Crystal; Space group; System; Theory; Remark; Result; measured
In2CaI4; C2/m, No. 12; -; r²SCAN; -; bulk modulus 10 GPa; -
CrMnAsO6; P4_2nm, No. 102; at 600 K; r²SCAN+U; -; "frequency below which heat is carried in 100 nm grains (50%) 151 cm-1; frequency below which heat is carried in 100 nm grains (90%) 327 cm-1"; -
Na2Ag2ThTe4; C2/m; -; r²SCAN+rVV10; -; electron effective mass 0.54 m_e; -
La2CuAu3Al4; P-4m2; -; r²SCAN; -; computed band gap 0.00 eV; -
karrooite (MgTi2O5); Cmcm; -0.8% biaxial strain in the (010) plane; r²SCAN; -; computed smallest direct gap 3.295 eV; unstrained MgTi2O5 (Cmcm): band gap 3.6 eV (298 K)
ZnMg2Sc; I4/mmm, No. 139; -; r²SCAN; -; "density 3.28 g/cm³; energy above competing phases 10 meV/atom; cohesive energy 2.42 eV/atom; states at Fermi level 0.40 per eV per atom"; -
BSi2P; I-42d, No. 122; -; HLE17; -; computed smallest direct gap 1.254 eV; -
CuSrGe; P6_3/mmc, No. 194; +1.6% biaxial strain in the (11-20) plane, other dimensions held; PBEsol; -; lowest optical phonon at the zone centre (negative if imaginary) 63.97 cm⁻¹; -
body-centered cubic Ta(110)/hexagonal InN(10-10) junction; -; -; r²SCAN+rVV10; -; "shortest distance across 1.96 Å; interface dipole 0.358 eV"; -
Ho3SbO7; Cmcm, No. 63; -; r²SCAN; -; formation energy -3.29 eV/atom; -
TiNbP3O12; R3c, No. 161; -; r²SCAN; without LO-TO splitting; highest zone-center phonon 1277 cm-1; -
a-(SnO2)0.649(In2O3)0.203(Ga2O3)0.149; -; -; r²SCAN+rVV10; a learned potential made the glass; density 6.39 g/cm³; -
Bi2CuSnSe5; Cmc21; -; r²SCAN+rVV10; -; "field gradient Vzz (Cu) 1.87 ×10²¹ V/m²; field gradient's asymmetry (Cu) 0.37; quadrupole coupling size (Cu) 9.96 MHz; highest NQR line (Cu) 5.09 MHz; field gradient Vzz (Sn) 3.65 ×10²¹ V/m²; field gradient's asymmetry (Sn) 0.23"; -
Cs2Mn(SO4)2·6H2O; P2_1/c, No. 14; -; r²SCAN+U; -; "electrons per atom (filled shells, S 3p) 1.2; band centre from the valence band top (filled shells, S 3p) -6.84 eV; electrons per atom (filled shells, O 2p) 5.0; band centre from the valence band top (filled shells, O 2p) -4.24 eV"; -
OsReV6; P4/mmm, No. 123; -; r²SCAN; -; "interband ε2 (3 eV) 25; interband ε2 (5 eV) 14"; -
SnSr2; Pnma, No. 62; -; r²SCAN; -; "density 4.25 g/cm³; energy above competing phases -65 meV/atom; cohesive energy 3.04 eV/atom"; density 4.29 g/cm³ (NiSiTi type, X-ray diffraction)